DFT results

crystal & symmetry & case & functional & remark & result \\
\hline
CdCN$_3$H$_6$I$_3$ & #9 & p-type transport & r2SCAN + SOC & - & Seebeck coefficient at 600 K (doping 1e+18 per cm³) 694 μV/K; Seebeck coefficient at 600 K (doping 1e+19 per cm³) 496 μV/K; Seebeck coefficient at 600 K (doping 1e+20 per cm³) 300 μV/K; Seebeck coefficient at 600 K (doping 1e+21 per cm³) 108 μV/K \\
CaBO$_2$(OH) & #14 & p-type transport & r2SCAN + SOC & - & Seebeck coefficient at 600 K (doping 1e+18 per cm³) 798 μV/K; Seebeck coefficient at 600 K (doping 1e+19 per cm³) 600 μV/K; Seebeck coefficient at 600 K (doping 1e+20 per cm³) 402 μV/K; Seebeck coefficient at 600 K (doping 1e+21 per cm³) 206 μV/K \\
C$_{12}$H$_{12}$F$_4$O$_8$Zn & #2 & p-type transport & HSE06 + SOC & The holes are so heavy that they may hop rather than move in bands, which the calculation assumes & Seebeck coefficient at 600 K (doping 1e+18 per cm³) 741 μV/K; Seebeck coefficient at 600 K (doping 1e+19 per cm³) 543 μV/K; Seebeck coefficient at 600 K (doping 1e+20 per cm³) 344 μV/K; Seebeck coefficient at 600 K (doping 1e+21 per cm³) 132 μV/K \\
Ag$_2$Ga$_2$SeS$_3$ & #5 & p-type transport & r2SCAN + SOC & - & Seebeck coefficient at 600 K (doping 1e+18 per cm³) 694 μV/K; Seebeck coefficient at 600 K (doping 1e+19 per cm³) 496 μV/K; Seebeck coefficient at 600 K (doping 1e+20 per cm³) 307 μV/K; Seebeck coefficient at 600 K (doping 1e+21 per cm³) 147 μV/K \\
In$_2$SnTe & #122 & p-type transport & r2SCAN + SOC & The undoped crystal's own electrons and holes change the coefficient by 10 μV/K or more up to 10¹⁹ per cm³ at 300 K, up to 10¹⁹ at 600 K and up to 10²⁰ at 900 K, and the second set's often at heavier doping and lower temperature too. Those values, of which some even have their sign reversed, hang on the gap, and on giving electrons and holes the same relaxation time. r2SCAN usually makes a gap too narrow. HSE06 gives these bands a gap of 0.19 eV & Seebeck coefficient at 600 K (doping 1e+18 per cm³) -47 μV/K; Seebeck coefficient at 600 K (doping 1e+19 per cm³) 145 μV/K; Seebeck coefficient at 600 K (doping 1e+20 per cm³) 173 μV/K; Seebeck coefficient at 600 K (doping 1e+21 per cm³) 69 μV/K \\
Ga5As3S3 & Pmm2 & holes & HSE06 + SOC & - & Seebeck coefficient at 600 K (doping 1e+18 per cm³) 500 μV/K; Seebeck coefficient at 600 K (doping 1e+19 per cm³) 302 μV/K; Seebeck coefficient at 600 K (doping 1e+20 per cm³) 116 μV/K \\
Ge$_5$TeSe$_4$ & #12 & p-type transport & HSE06 + SOC & - & Seebeck coefficient at 600 K (doping 1e+18 per cm³) 300 μV/K; Seebeck coefficient at 600 K (doping 1e+19 per cm³) 187 μV/K; Seebeck coefficient at 600 K (doping 1e+20 per cm³) 102 μV/K \\
SrHgO$_2$ & #166 & electrons in the conduction band & HSE06 + SOC & - & Seebeck coefficient at 600 K (doping 1e+18 per cm³) -707 μV/K; Seebeck coefficient at 600 K (doping 1e+19 per cm³) -508 μV/K; Seebeck coefficient at 600 K (doping 1e+20 per cm³) -313 μV/K; Seebeck coefficient at 600 K (doping 1e+21 per cm³) -136 μV/K \\
baria & #194 & p-type transport & HSE06 + SOC & - & Seebeck coefficient at 600 K (doping 1e+18 per cm³) 754 μV/K; Seebeck coefficient at 600 K (doping 1e+19 per cm³) 555 μV/K; Seebeck coefficient at 600 K (doping 1e+20 per cm³) 359 μV/K; Seebeck coefficient at 600 K (doping 1e+21 per cm³) 175 μV/K \\
rutile SnO2 & P42/mnm & electrons & r2SCAN + SOC & - & Seebeck coefficient at 600 K (doping 1e+18 per cm³) -390 μV/K; Seebeck coefficient at 600 K (doping 1e+19 per cm³) -201 μV/K; Seebeck coefficient at 600 K (doping 1e+20 per cm³) -64 μV/K \\
Ga$_2$SiS & #122 & electrons in the conduction band & r2SCAN + SOC & - & Seebeck coefficient at 600 K (doping 1e+18 per cm³) -636 μV/K; Seebeck coefficient at 600 K (doping 1e+19 per cm³) -439 μV/K; Seebeck coefficient at 600 K (doping 1e+20 per cm³) -250 μV/K; Seebeck coefficient at 600 K (doping 1e+21 per cm³) -104 μV/K \\
Ca3Al2As4 & C2/c & holes & r2SCAN + SOC & - & Seebeck coefficient at 600 K (doping 1e+18 per cm³) 471 μV/K; Seebeck coefficient at 600 K (doping 1e+19 per cm³) 278 μV/K; Seebeck coefficient at 600 K (doping 1e+20 per cm³) 116 μV/K; Seebeck coefficient at 600 K (doping 1e+21 per cm³) 37 μV/K \\
Rb2Pt3S4 & Fmmm & electrons & HSE06 + SOC & - & Seebeck coefficient at 600 K (doping 1e+18 per cm³) -695 μV/K; Seebeck coefficient at 600 K (doping 1e+19 per cm³) -497 μV/K; Seebeck coefficient at 600 K (doping 1e+20 per cm³) -303 μV/K; Seebeck coefficient at 600 K (doping 1e+21 per cm³) -122 μV/K \\
Zr$_3$SiO$_8$ & #121 & p-type transport & r2SCAN + SOC & - & Seebeck coefficient at 600 K (doping 1e+18 per cm³) 821 μV/K; Seebeck coefficient at 600 K (doping 1e+19 per cm³) 622 μV/K; Seebeck coefficient at 600 K (doping 1e+20 per cm³) 425 μV/K; Seebeck coefficient at 600 K (doping 1e+21 per cm³) 231 μV/K \\
calcium molybdenum oxide & #141 & electrons in the conduction band & r2SCAN + SOC & - & Seebeck coefficient at 600 K (doping 1e+18 per cm³) -611 μV/K; Seebeck coefficient at 600 K (doping 1e+19 per cm³) -414 μV/K; Seebeck coefficient at 600 K (doping 1e+20 per cm³) -222 μV/K; Seebeck coefficient at 600 K (doping 1e+21 per cm³) -74 μV/K \\
diarsenic triselenide & #164 & p-type transport & r2SCAN + SOC & The undoped crystal's own electrons and holes change the coefficient by 10 μV/K or more up to 10¹⁸ per cm³ at 600 K and up to 10¹⁹ at 900 K, and the second set's often at heavier doping and lower temperature too. Those values, of which some even have their sign reversed, hang on the gap, and on giving electrons and holes the same relaxation time. r2SCAN usually makes a gap too narrow. HSE06 gives these bands a gap of 0.83 eV & Seebeck coefficient at 600 K (doping 1e+18 per cm³) 576 μV/K; Seebeck coefficient at 600 K (doping 1e+19 per cm³) 486 μV/K; Seebeck coefficient at 600 K (doping 1e+20 per cm³) 293 μV/K; Seebeck coefficient at 600 K (doping 1e+21 per cm³) 122 μV/K \\